Simulation summary

ZnNi6B3 (space group #36) by r2SCAN meta-GGA -> DOS(EF) 0.37 per eV per atom
Pd3IrLa2Sb4 (space group #115) by r2SCAN meta-GGA -> total DOS at the Fermi energy calculated with SOC 0.46 per eV per atom
CuBSe2 (space group #33), for T = 300 K by r2SCAN meta-GGA -> 100 × F_cubic/F_harmonic at classical thermal displacements 17, percentage contribution of four-phonon processes to the scattering of heat-carrying phonons 5, Wigner coherence term as a percentage of total κL 3
Ti2CuGa (space group P4/mmm) by r2SCAN meta-GGA -> absolute value of eQV_zz/h at the copper nucleus 21.7 MHz, highest nuclear quadrupole resonance frequency of copper 10.9 MHz, main component Vzz of the EFG tensor at Ga -5.67 ×10²¹ V/m², EFG asymmetry parameter η at the Ga site 0.00, absolute value of eQV_zz/h at the gallium nucleus 23.4 MHz, highest nuclear quadrupole resonance frequency of gallium 11.7 MHz